| Compound | Symmetry | Case | Functional | Result | measured |
|---|---|---|---|---|---|
| In4AsP3 | Amm2 | - | r²SCAN+rVV10 | net magnetization 0.00 μ_B/atom | - |
| monoclinic Ca3Au7Si4 | C2/m, #12 | - | r²SCAN | Fermi-level DOS including spin-orbit effects 0.31 per eV per atom | - |
| tetragonal Mg6CoMnO8 | P4/mmm, #123 | at 300 K | r²SCAN+U | median MFP of heat-carrying phonons 130 nm; median speed of heat-carrying phonons 5.2 km/s; median heat-carrier lifetime 26 ps | - |
| orthorhombic Mn8Sn2B3 | Pmmn, #59 | - | r²SCAN | G-modulus 77.7 GPa; modulus of elasticity 188 GPa; Poisson's ratio (μ) 0.21; volumetric mass density 7.04 g cm⁻³; bulk modulus B 108 GPa; universal elastic anisotropy (A_U) 0.20 | - |
| monoclinic CuAlCrO4 | C2/c, #15 | - | r²SCAN+U | volume 9.8 Å^3/atom | - |
| CuUF6 | P-1 | - | r²SCAN+U | minimum Cu–F interatomic distance 1.93 Å; minimum U–F interatomic distance 2.11 Å | - |
| Sr2LaFe2O7 | I4/mmm | - | r²SCAN+U | C11 254 GPa; C12 90.3 GPa; C13 104 GPa; C33 254 GPa; C44 81.7 GPa; C66 90.8 GPa | - |
| triclinic Sb2S3 | P-1, #2 | - | r²SCAN+rVV10 | G-modulus 7.8 GPa; modulus of elasticity 19.9 GPa; Poisson's ratio (μ) 0.28; volumetric mass density 4.03 g cm⁻³; bulk modulus B 14.5 GPa; universal elastic anisotropy (A_U) 2.0 | Sb2S3 (Pnma): bulk modulus = 26.9 GPa; Sb2S3 (stibnite, Pnma): density = 4.57 g/cm³ (298 K) |